Simulation summary

* rhombohedral LiSn₂As₂ (R3̄m): rVV10 unit-cell volume (hexagonal axes) 372.0 Å³, number of atoms in the cell 15